Simulation summary

HSE06 gives a neutral S vacancy (V_S) (next to 2 Bi and 1 La) in monoclinic Bi1 La1 Rb2 S4 [P2/m, monoclinic] (32-atom cell) an average outward displacement of the defect's nearest neighbors of -0.091 Å and a greatest distance moved by any host atom of 0.301 Å. PBEsol predicts that a neutral Cl vacancy (V_Cl) (site 2 of 2) in rhombohedral Cl6 Cs1 Sc1 Tl2 [R3, rhombohedral] (30-atom cell) has an average outward displacement of the defect's nearest neighbors of 0.166 Å and a greatest distance moved by any host atom of 1.334 Å. r2SCAN gives a neutral Si vacancy (V_Si) (next to 4 Ga, 1 Si and 5 W) in tetragonal Ga1 Si3 W2 [P4mm, tetragonal] (24-atom cell) an average outward displacement of the defect's nearest neighbors of -0.009 Å and a greatest distance moved by any host atom of 0.114 Å. r2SCAN gives a neutral Ba vacancy (V_Ba) in tetragonal Ba2 Cu3 Pd1 Sb4 [P-4m2, tetragonal] (30-atom cell) an average outward displacement of the defect's nearest neighbors of -0.030 Å and a greatest distance moved by any host atom of 0.095 Å. r2SCAN predicts that a neutral Ta vacancy (next to 2 Pd and 12 Ta) in Ta3Pd2 [I4/mmm] (25-atom cell) has an average outward displacement of the defect's nearest neighbors of -0.034 Å and a greatest distance moved by any host atom of 0.084 Å. r2SCAN predicts that a neutral Al vacancy (V_Al) (site 2 of 2) in rhombohedral Al1 Lu3 O6 [R-3, rhombohedral] (40-atom cell) has an average outward displacement of the defect's nearest neighbors of 0.332 Å and a greatest distance moved by any host atom of 0.368 Å. HSE06 predicts that a neutral F vacancy (V_F) (11-fold site) in hexagonal CaF2 (calcium fluoride) [P-62m, hexagonal] (54-atom cell) has an average outward displacement of the defect's nearest neighbors of 0.012 Å and a greatest distance moved by any host atom of 0.071 Å. r2SCAN gives a neutral Mo antisite on the Ta site (Mo_Ta) in hexagonal Mo4 Nb1 P6 Ta1 [P-6m2, hexagonal] (48-atom cell) an average outward displacement of the defect's nearest neighbors of -0.029 Å and a greatest distance moved by any host atom of 0.030 Å. r2SCAN predicts that a neutral Zn vacancy (V_Zn) (next to 4 Sc, 3 Zn and 4 Zr) in rhombohedral Sc2 Zn2 Zr3 [R3m, rhombohedral] (28-atom cell) has an average outward displacement of the defect's nearest neighbors of -0.045 Å and a greatest distance moved by any host atom of 0.123 Å. r2SCAN gives a neutral As antisite on the Al site (As_Al) (site 1 of 2) in monoclinic Al2 As5 Ga6 P3 [Pm, monoclinic] (32-atom cell) an average outward displacement of the defect's nearest neighbors of 0.137 Å and a greatest distance moved by any host atom of 0.265 Å. r2SCAN gives a neutral Zn vacancy (V_Zn) (5-fold site) in monoclinic Ca3 Cu3 Zn8 [C2/m, monoclinic] (28-atom cell) an average outward displacement of the defect's nearest neighbors of 0.095 Å and a greatest distance moved by any host atom of 0.265 Å. r2SCAN predicts that a neutral Cd vacancy in Pb2CdSe2Te [P-3m1] (24-atom cell) has an average outward displacement of the defect's nearest neighbors of 0.178 Å and a greatest distance moved by any host atom of 0.180 Å. PBEsol gives a neutral Ca vacancy (V_Ca) in cubic Ca1 La2 O4 [Fd-3m, cubic] (28-atom cell) an average outward displacement of the defect's nearest neighbors of 0.289 Å and a greatest distance moved by any host atom of 0.299 Å. r2SCAN predicts that a neutral Ru-on-Si antisite in Hf2RuSi2 [P4/mbm] (30-atom cell) has an average outward displacement of the defect's nearest neighbors of 0.018 Å and a greatest distance moved by any host atom of 0.084 Å. r2SCAN predicts that a neutral P vacancy (V_P) (site 2 of 2) in hexagonal ordered TaAs0.4P0.6 [P-6m2, hexagonal] (30-atom cell) has an average outward displacement of the defect's nearest neighbors of 0.002 Å and a greatest distance moved by any host atom of 0.042 Å. r2SCAN predicts that a neutral Ni antisite on the Zr site (Ni_Zr) in monoclinic Nb1 Ni1 P1 Zr1 [P2_1/m, monoclinic] (32-atom cell) has an average outward displacement of the defect's nearest neighbors of -0.064 Å and a greatest distance moved by any host atom of 0.192 Å. HSE06 predicts that a neutral Se vacancy (V_Se) (site 3 of 4) in triclinic Pb7 Se8 Sn1 [P-1, triclinic] (32-atom cell) has an average outward displacement of the defect's nearest neighbors of -0.081 Å and a greatest distance moved by any host atom of 0.114 Å.